Calculated properties

r2SCAN+U gives CsZnVP6O18 [P1] a depth of the opposite-spin VBM below the overall VBM of 1.18 eV and a CBM offset between the two spin channels of 1.26 eV.
r2SCAN+rVV10 predicts that monoclinic EuPSe$_{3}$ [P2$_{1}$/c] has a depth of the opposite-spin VBM below the overall VBM of 1.96 eV and a CBM offset between the two spin channels of 0.05 eV.
r2SCAN meta-GGA gives orthorhombic CaPa$_{2}$MoO$_{8}$ [Cmmm] a depth of the opposite-spin VBM below the overall VBM of 2.33 eV and a CBM offset between the two spin channels of 0.69 eV.
r2SCAN meta-GGA predicts that monoclinic Na$_{2}$PuS$_{3}$ [C2/m] has a depth of the opposite-spin VBM below the overall VBM of 0.85 eV and a CBM offset between the two spin channels of 1.33 eV.
r2SCAN+U predicts that rhombohedral PbPuF$_{6}$ [R$\bar{3}$m] has a depth of the opposite-spin VBM below the overall VBM of 0.83 eV and a CBM offset between the two spin channels of 1.01 eV.
r2SCAN meta-GGA predicts that rhombohedral EuAl$_{2}$O(BO$_{3}$)$_{2}$ [R32] has a depth of the opposite-spin VBM below the overall VBM of 4.58 eV and a CBM offset between the two spin channels of 0.11 eV.
r2SCAN+U+rVV10 predicts that triclinic copper(II) fluorosulfate [P$\bar{1}$] has a depth of the opposite-spin VBM below the overall VBM of 0.13 eV and a CBM offset between the two spin channels of 3.69 eV.
r2SCAN+U gives Fr2LiPuI6 [Fm-3m] a depth of the opposite-spin VBM below the overall VBM of 0.20 eV and a CBM offset between the two spin channels of 1.77 eV.
r2SCAN+U predicts that monoclinic Ba$_{2}$CaCuMn$_{2}$F$_{14}$ [C2/c] has a depth of the opposite-spin VBM below the overall VBM of 1.23 eV and a CBM offset between the two spin channels of 1.99 eV.
r2SCAN+U predicts that triclinic Li$_{2}$CrV(P$_{2}$O$_{7}$)$_{2}$ [P1] has a depth of the opposite-spin VBM below the overall VBM of 1.54 eV and a CBM offset between the two spin channels of 1.28 eV.
r2SCAN+U+rVV10 gives monoclinic Na$_{3}$MnBr$_{6}$ [C2/c] a depth of the opposite-spin VBM below the overall VBM of 0.59 eV and a CBM offset between the two spin channels of 3.17 eV.